Formula & Symmetry & Theory & Remark & Result \\
\hline
Pt2Pd2Ni5 & C2/m & N12 & - & magnetic moment per formula unit 4.53 μB \\
tetragonal KLi4Br5 & I-4 & DFT (r2SCAN) & - & net magnetic moment 0.00 μB/formula unit \\
orthorhombic MgZnF4 & Cmmm & DFT (r2SCAN) & - & total magnetic moment per formula unit 0.00 μB \\
trigonal BaBe2NiB2O6F2 & P-3 & hybrid DFT (HSE06) & another spin order may be lower & total magnetic moment 2.00 μB per formula unit \\